First-principles data

[r2SCAN meta-GGA] intermetallic Mg₅IrAg (P4/mmm): cell volume (7 atoms) = 136.8 Å³
[MACE-MPA-0 (machine-learned potential)] calcium gallium arsenide (Ca₃Ga₂As₄) (C2/c): cell volume (Z = 4) = 895.6 Å³
[HSE06 hybrid DFT] calcium tin oxide (Ca₆SnO₈) (Fm-3m): cell volume (60 atoms) = 864.0 Å³, volume per atom = 14.40 Å³
[MS-B86bl] intermetallic MoIrPt₈ (P4/m): cell volume (10 atoms) = 148.1 Å³
[r2SCAN meta-GGA] Sr4B2O6BrCl (P3m1): cell volume = 247.9 Å³, number of formula units Z = 1
[r2SCAN meta-GGA] LaRuRh2B (P4/mmm): cell volume (5 atoms) = 77.10 Å³
[HSE06 hybrid DFT] calcium titanium fluoride (CaTiF₆) (Fm-3m): cell volume = 562.6 Å³, number of atoms in the cell = 32
[PET-OMAD-S (machine-learned potential)] ZnAgZr4 (Cmmm): cell volume (12 atoms) = 241.6 Å³
[SevenNet-l3i5 (machine-learned potential)] CoNi4 (R-3m): cell volume (hexagonal axes, 15 atoms) = 161.7 Å³
[WC] MgHgF3 (Pm-3m): cell volume (Z = 1) = 63.18 Å³, volume per atom = 12.64 Å³
[r2SCAN+rVV10] Ac₂NSBr (C2/m): cell volume = 563.4 Å³, number of formula units Z = 4
[r2SCAN+rVV10] Sr₈Zn₄Ta₃SbO₂₀F₄ (P1): cell volume = 516.0 Å³, number of atoms in the cell = 40
[optB86b-vdW] sodium aluminum hydride (NaAlH₄) (I4₁/a): cell volume (Z = 4) = 272.4 Å³, volume per atom = 11.35 Å³
[r2SCAN meta-GGA] SmTiO₃Cl (C2/m): cell volume (Z = 4) = 372.7 Å³, volume per atom = 15.53 Å³
[DFT (PBE)] Fe₃Al₃Te₄O₄ (R3m): cell volume (hexagonal axes) = 754.6 Å³, number of formula units Z = 3
[MACE-MPA-0 (machine-learned potential)] indium gallium nitride (In₃Ga₂N₅) (I-4m2): cell volume = 284.5 Å³, number of formula units Z = 2